formula	symmetry	system	theory	result
CaMn2O6S2Sr4	P-4m2, #115	-	r2SCAN meta-GGA	quadrupole coupling size (Mn) 26.2 MHz; highest NQR line (Mn) 7.85 MHz; field gradient Vzz (S) 1.92 ×10²¹ V/m²; field gradient's asymmetry (S) 0.15; quadrupole coupling size (S) 3.22 MHz; highest NQR line (S) 1.62 MHz
YbCN2	Pnma	-	r2SCAN with spin–orbit coupling	valence spin splitting 0.00 meV; valence spin splitting coefficient α 0.00 eV Å; conduction spin splitting 0.00 meV; conduction spin splitting coefficient α 0.00 eV Å
CGeLa2O7	P-1, #2	-	r2SCAN meta-GGA	hole Frohlich coupling 6.70; mean longitudinal polar phonon 54 meV
In4LiP3Te2	I-4m2, #119	temperature: 300	r2SCAN+rVV10	lattice thermal conductivity in its best direction at 300 K by the Boltzmann equation in r2SCAN 10.10 W/(m K); mean lattice thermal conductivity with one isotope of each element at 300 K by the Boltzmann equation in r2SCAN 7.83 W/(m K); share of the heat-carrying phonons' scattering that is by four-phonon collisions at 300 K by the Boltzmann equation in r2SCAN 26.4 %; free path beyond which half of the heat is carried at 300 K by the Boltzmann equation in r2SCAN 60.7 nm; lattice thermal conductivity along a at 300 K by the Boltzmann equation in r2SCAN 10.10 W/(m K); lattice thermal conductivity along b at 300 K by the Boltzmann equation in r2SCAN 10.10 W/(m K)
GaOF	P41212	-	HSE06 hybrid DFT	energy of formation -2.32 eV/atom
Al9N2Tl3	P-3m1, #164	-	HSEsol	volume 17.9 Å³/atom
F11Mn5O	P1, #1	-	r2SCAN+U	nearest neighbours (Mn–O) 1.84 Å; nearest neighbours (Mn–F) 1.86 Å
HfVAu4	P4/mmm	-	r2SCAN meta-GGA	field gradient Vzz (Hf) -7.62 ×10²¹ V/m²; field gradient's asymmetry (Hf) 0.01; quadrupole coupling size (Hf) 621 MHz; highest NQR line (Hf) 133 MHz; field gradient Vzz (V) 1.43 ×10²¹ V/m²